compound; symmetry; functional; result
Cu7Ni5; Cmmm; r²SCAN; "electrons per atom (filled shells, Ni 3d) 8.9; band centre from the Fermi level (filled shells, Ni 3d) -1.79 eV; electrons per atom (filled shells, Cu 3d) 9.8; band centre from the Fermi level (filled shells, Cu 3d) -3.04 eV"
Y7RuS5; Cmc21; r²SCAN; "electrons per atom (filled shells, Y 4d) 2.1; electrons per atom (filled shells, Ru 4d) 7.5; band centre from the Fermi level (filled shells, Ru 4d) -1.77 eV; electrons per atom (filled shells, S 3p) 4.6; band centre from the Fermi level (filled shells, S 3p) -5.32 eV"
Ge3Pt4Y2Zn; P-4m2; r²SCAN; "electrons per atom (filled shells, Y 4d) 2.0; band centre from the Fermi level (filled shells, Y 4d) -2.77 eV; electrons per atom (filled shells, Pt 5d) 9.0; band centre from the Fermi level (filled shells, Pt 5d) -3.99 eV; electrons per atom (filled shells, Zn 3d) 10; band centre from the Fermi level (filled shells, Zn 3d) -7.48 eV"
Br6Cu2Y; C2/c; r²SCAN+U+rVV10; "electrons per atom (filled shells, Y 4d) 1.7; electrons per atom (filled shells, Cu 3d) 9.7; band centre from the valence band top (filled shells, Cu 3d) -2.51 eV; electrons per atom (filled shells, Br 4p) 5.4; band centre from the valence band top (filled shells, Br 4p) -2.15 eV"
CaGe3Pt; I4mm; r²SCAN; "electrons per atom (filled shells, Pt 5d) 9.0; band centre from the Fermi level (filled shells, Pt 5d) -4.30 eV; electrons per atom (filled shells, Ge 4s) 1.5; band centre from the Fermi level (filled shells, Ge 4s) -8.66 eV; electrons per atom (filled shells, Ge 4p) 2.9; band centre from the Fermi level (filled shells, Ge 4p) -3.82 eV"
LiLaNiSn; F-43m; r²SCAN; "electrons per atom (filled shells, La 5d) 2.7; band centre from the valence band top (filled shells, La 5d) -1.72 eV; electrons per atom (filled shells, La 4f) 0.2; band centre from the valence band top (filled shells, La 4f) -1.19 eV; electrons per atom (filled shells, Ni 3d) 8.9; band centre from the valence band top (filled shells, Ni 3d) -1.18 eV"
Al4Pd2Y5; Pbam; r²SCAN; "electrons per atom (filled shells, Y 4d) 2.1; band centre from the Fermi level (filled shells, Y 4d) -2.14 eV; electrons per atom (filled shells, Pd 4d) 9.2; band centre from the Fermi level (filled shells, Pd 4d) -3.77 eV; electrons per atom (filled shells, Al 3p) 2.3; band centre from the Fermi level (filled shells, Al 3p) -2.02 eV"
Ag2AlGa; R3m; r²SCAN; "electrons per atom (filled shells, Al 3p) 2.4; band centre from the Fermi level (filled shells, Al 3p) -4.18 eV"